crystal	symmetry	system	theory	remark	conduction-band effective mass [m_0]	measured
Na3Y3PdO8	R-3m	-	r²SCAN	-	1.10	-
ZnFeVO4	C2/m	-	r²SCAN+U	-	2.10	-
ordered Sn0.5Ge1.5O3	R3	-	rVV10	doubtful	1.41	-
ordered CdS0.5Se0.25Te0.25	P-4m2	-	revTPSS	-	0.09	-
CsRhH4	C2/c	-	r²SCAN	-	0.64	-
MgCrSi4O10	P4/ncc	-	r²SCAN+U	-	0.64	-
C15H15N3O2	P-1	at a pressure of 4 GPa	PBEsol+D3(BJ)	-	1.78	-
CaAg2SiS4	I222	-	LDA	doubtful: the gap is so narrow that the bands may be inverted	0.28	-
CuScF5	C2/c	-	r²SCAN	-	35.00	-
anti-Ruddlesden–Popper Ca4As2O	-	-1.5% (100) biaxial strain	GGA-PBEsol	-	0.25	-
YScAg2S4	Cmm2	-	r²SCAN+rVV10	-	1.08	-
gillespite II (BaFeSi4O10)	-	-	r²SCAN+U	-	0.53	-
C13H8Cl4N2	P-1	-	r²SCAN+rVV10	-	4.70	-
C6H16B2Cl4N2	P-1	+1.5% (001) biaxial strain	r²SCAN+D3(BJ)	-	1.09	-
NaAgI6	P-1	+1.5% (001) biaxial strain	GLLB-SC	-	1.23	-
ordered Mg0.5Zn0.5SiAs2	I-4	-	r²SCAN	-	0.37	-
defect chalcopyrite mercury gallium selenide	-	-	LDA	-	0.10	-
TaO(AsO4)	P4/n	-	r²SCAN	-	0.71	-
LiNbO2	P63/mmc	-	r²SCAN	-	2.70	-
indium oxide (In2O3)	Pbcn	-	r²SCAN	-	0.18	In2O3 (Ia-3): electron mass = 0.3 m_e (crystalline)
carbon disulfide (CS2)	P4_2/mnm	-	LDA	doubtful	0.97	-
ordered Cs0.5K0.5CaSb	P4mm	-	r²SCAN+rVV10	-	0.70	-
Sr2ZnO2BrCl	I4mm	-	r²SCAN	-	0.40	-
Ga2Al3BSb5As	Cm	-	r²SCAN	-	0.19	-